DFT results

With DFT-LDA, we obtain for Sr2CoAuO (P4/mmm) a cell volume of 95.44 Å³, a number of formula units Z of 1 and a volume per atom of 19.09 Å³. With r²SCAN, we obtain for Fe4Co2PtNi3 (Amm2) a unit cell volume (20 atoms) of 234.0 Å³. With r²SCAN, we obtain for BaTiFeH6 (P-6m2) a conventional cell volume (9 atoms) of 103.2 Å³. Calculations on Ga8P7As (R3) with optB88-vdW yield a unit cell volume (hexagonal axes) of 953.4 Å³, a number of formula units Z of 3 and a volume per atom of 19.86 Å³. With r²SCAN, we obtain for Th4FeCoC4H2 (Pmmm) a unit cell volume of 179.5 Å³, a number of atoms in the cell of 12 and a volume per atom of 14.96 Å³. Calculations on MgGa2TeSe6 (C2/c) with r²SCAN+rVV10 yield a unit cell volume (Z = 4) of 995.6 Å³. With r²SCAN, we obtain for Cr3O4(OH)F (Cm) a cell volume (Z = 2) of 188.4 Å³ and a volume per atom of 9.420 Å³. Calculations on BaCd (R-3m) with GGA-PBEsol yield a conventional cell volume (hexagonal axes) of 214.5 Å³ and a number of atoms in the cell of 6. Calculations on LaNi3Tc4O12 (Im-3) with r²SCAN yield a cell volume V (Z = 2) of 433.2 Å³. Calculations on BaSr2BiN (P4/mmm) with r²SCAN+rVV10 yield a volume of the unit cell (5 atoms) of 150.2 Å³. Calculations on Cd6S3Se2Te (P3m1) with GGA-PBE yield a volume of the conventional unit cell of 347.0 Å³ and a number of formula units Z of 1. Calculations on rhombohedral perovskite BiAlO3 with r²SCAN+D3(BJ) yield a cell volume (hexagonal axes) of 329.1 Å³ and a number of atoms in the cell of 30. Calculations on BaYGe2 (Cmcm) with PET-OMat-S (machine-learned potential) yield a cell volume V (Z = 4) of 450.5 Å³ and a volume per atom of 28.15 Å³. With GGA-PBEsol, we obtain for Dy2MgTiO6 (P21/c) a unit cell volume (20 atoms) of 222.4 Å³. Calculations on HfSi2 (P6/mmm) with GGA-PBEsol yield a cell volume V (3 atoms) of 47.94 Å³. With GGA-PBEsol, we obtain for hexagonal LaCl3 a cell volume of 206.0 Å³ and a number of formula units Z of 2. With PBE+D3(BJ), we obtain for Fe2SeTe (P4/nmm) a unit cell volume (8 atoms) of 150.7 Å³. With r²SCAN, we obtain for PdSe2 (C2/m) a volume of the conventional unit cell of 122.9 Å³ and a number of formula units Z of 2. With GGA-PBE, we obtain for WP (P-6m2) a unit cell volume (2 atoms) of 29.31 Å³. With GGA-PBE, we obtain for WGe2 (I4/mmm) a cell volume (Z = 2) of 92.74 Å³ and a volume per atom of 15.46 Å³. Calculations on Ga5As2Sb3 (R3m) with r²SCAN-L yield a unit cell volume (hexagonal axes) of 800.0 Å³ and a number of atoms in the cell of 30. Calculations on SnC2Si5 (Amm2) with GGA-PBE yield a cell volume of 257.3 Å³ and a number of atoms in the cell of 16. With DFT-LDA, we obtain for RbInAsH (P63mc) a conventional cell volume of 197.6 Å³ and a number of atoms in the cell of 8. Calculations on Sn6Ge5Si5 (P3m1) with r²SCAN yield a volume of the conventional unit cell of 419.5 Å³ and a number of formula units Z of 1. Calculations on FeGa2S4 (I-42m) with r²SCAN+rVV10 yield a cell volume V (14 atoms) of 288.4 Å³ and a volume per atom of 20.60 Å³. With r²SCAN+U, we obtain for Ti2RuO6 (P21/c) a unit cell volume of 189.9 Å³, a number of formula units Z of 2 and a volume per atom of 10.55 Å³. Calculations on CaSe (P63/mmc) with r²SCAN yield a cell volume of 106.5 Å³, a number of formula units Z of 2 and a volume per atom of 26.63 Å³. Calculations on Si3Se5S (P42/m) with r²SCAN yield a conventional cell volume (36 atoms) of 1454 Å³ and a volume per atom of 40.39 Å³. With r²SCAN, we obtain for TlGaMo2O8 (P-3m1) a unit-cell volume of 203.5 Å³, a number of formula units Z of 1 and a volume per atom of 16.96 Å³. Calculations on Ga2SeTe2 (Cm) with PET-OMat-S (machine-learned potential) yield a cell volume (Z = 2) of 311.9 Å³. Calculations on Al2O3 (R3m) with rigid-ion Morse (force field) yield a unit cell volume (hexagonal axes) of 131.8 Å³, a number of atoms in the cell of 15 and a volume per atom of 8.787 Å³. With HISS, we obtain for Y3ZrTi2N6 (C2/m) a volume of the conventional unit cell (Z = 2) of 287.4 Å³.